SCAN run on chalcopyrite cadmium tin diarsenide (No. 122) finished: cell volume (16 atoms) = 451.4 Å³
optB88-vdW run on A15 Nb3Ir finished: cell volume (8 atoms) = 137.7 Å³, volume per atom = 17.21 Å³
PET-OMAD-S (machine-learned potential) run on Hf2Si2PBr (No. 99) finished: cell volume = 103.1 Å³, number of atoms in the cell = 6
DFT (PBEsol) run on Sc3AlN4 (R-3m) finished: volume of the conventional unit cell (hexagonal axes) = 251.4 Å³, number of atoms in the cell = 24
r2SCAN meta-GGA run on Li3Sc5S8 (R-3m) finished: cell volume V (hexagonal axes) = 845.8 Å³, number of atoms in the cell = 48, volume per atom = 17.62 Å³
r2SCAN meta-GGA run on ordered Cd0.4Zn0.6Se (No. 160) finished: volume of the unit cell (hexagonal axes) = 752.6 Å³, number of atoms in the cell = 30
r2SCAN meta-GGA run on TiNi2Si3 (No. 139) finished: volume of the conventional unit cell (Z = 4) = 318.9 Å³
DFT (PBEsol) run on Rh3Ni2Cu (No. 156) finished: unit-cell volume (6 atoms) = 74.29 Å³
r2SCAN meta-GGA run on YZnGaO4 (No. 2) finished: unit cell volume = 516.2 Å³, number of atoms in the cell = 42
r2SCAN meta-GGA run on K2SrF4 (No. 122) finished: conventional cell volume (28 atoms) = 450.2 Å³, volume per atom = 16.08 Å³
MACE-MPA-0 (machine-learned potential) run on ordered MgBiS2Br0.5Cl0.5 (No. 8) finished: conventional cell volume = 478.7 Å³, number of atoms in the cell = 20, volume per atom = 23.93 Å³
r2SCAN+rVV10 run on BiIrO3 (No. 7) finished: unit cell volume = 1090 Å³, number of atoms in the cell = 80
BEEF-vdW run on TaO2 (tantalum(IV) oxide) (No. 166) (remark: doubtful: it relaxed to a cell whose proportions differ from the given one's by over 8%) finished: unit cell volume (hexagonal axes, Z = 6) = 243.5 Å³
r2SCAN meta-GGA run on KErO2 (R-3m) finished: unit-cell volume (hexagonal axes) = 186.5 Å³, number of formula units Z = 3
LAK run on Li2ZnGe (No. 216) finished: unit cell volume = 232.3 Å³, number of atoms in the cell = 16
r2SCAN meta-GGA run on IrC (Pnma) finished: cell volume (Z = 4) = 91.94 Å³, volume per atom = 11.49 Å³
HSE06 hybrid DFT run on Hf2ZrSiO8 (I-42m) finished: cell volume V (Z = 2) = 253.9 Å³
PET-MAD-S 1.6 (machine-learned potential) run on Mg2HfZrAu4 (No. 123) finished: cell volume V = 149.0 Å³, number of formula units Z = 1
DFT (PBE) run on C15 TaCo2 (Fd-3m) finished: volume of the unit cell = 303.2 Å³, number of atoms in the cell = 24
r2SCAN meta-GGA run on LiTlS (No. 129) finished: unit-cell volume = 133.2 Å³, number of formula units Z = 2, volume per atom = 22.20 Å³
HSE06 hybrid DFT run on Lu2SeO6 (No. 150) finished: cell volume V (27 atoms) = 330.8 Å³, volume per atom = 12.25 Å³
r2SCAN meta-GGA run on La2BC (No. 84) finished: volume of the unit cell = 387.7 Å³, number of atoms in the cell = 16
DFT (PBEsol) run on ordered Hf0.5Zr0.5O2 (No. 14) finished: cell volume = 150.9 Å³, number of atoms in the cell = 12
r2SCAN meta-GGA run on KBiTe2 (No. 15) finished: cell volume V (16 atoms) = 653.6 Å³